DFT results

Task: estimate the r2SCAN result for CCuNSe (P6_3mc).
Answer: unit cell volume 156.3 Å³, number of atoms in the cell 8 and volume per atom 19.54 Å³

Q: What does r2SCAN give for C10HfNb4Ta4Ti (P2/m)?
A: The unit cell volume is 224.5 Å³ and the number of formula units Z is 1.

Q: What does LDA give for ZrRuTe (F-43m)?
A: The unit cell volume (12 atoms) is 240.4 Å³.

Task: estimate the PBE result for N2NbTi (P-6m2).
Answer: unit cell volume 41.57 Å³, number of atoms in the cell 4 and volume per atom 10.39 Å³

Task: estimate the r2SCAN result for CoRuSi2 (P2_1).
Answer: unit cell volume (Z = 2) 96.08 Å³

Task: estimate the optB88-vdW result for rock-salt CdS (Fm-3m).
Answer: unit cell volume 165.9 Å³ and number of formula units Z 4

Task: estimate the r2SCAN+rVV10 result for BiF3P6 (P-1).
Answer: unit cell volume (Z = 8) 1397 Å³

Q: What does PBE give for orthorhombic CaMnO3 (remark: not the ground state)?
A: The unit cell volume is 213.9 Å³ and the number of formula units Z is 4.

Task: estimate the PBEsol result for Li2ZrF6 (P-31m).
Answer: unit cell volume 99.53 Å³ and number of formula units Z 1

Task: estimate the r2SCAN result for Co3Fe6GeSi2 (C2/m).
Answer: unit cell volume (Z = 2) 278.4 Å³ and volume per atom 11.60 Å³

Task: estimate the r2SCAN+rVV10 result for MgMo3S4 (P-1).
Answer: unit cell volume 280.2 Å³ and number of formula units Z 2

Q: What does r2SCAN give for CuNiTe (F-43m)?
A: The unit cell volume (12 atoms) is 197.8 Å³.

Task: estimate the r2SCAN+rVV10 result for Ba3Se8V2 (R-3m).
Answer: unit cell volume (hexagonal axes) 1142 Å³ and number of atoms in the cell 39

Task: estimate the r2SCAN+rVV10 result for Mg6O8Ti (Fm-3m).
Answer: unit cell volume 594.0 Å³ and number of formula units Z 4

Q: What does PBEsol give for hcp La?
A: The unit cell volume is 69.06 Å³ and the number of atoms in the cell is 2.

Task: estimate the r2SCAN+rVV10 result for Ni2SiZr (P6_3/mmc).
Answer: unit cell volume (Z = 2) 109.0 Å³ and volume per atom 13.62 Å³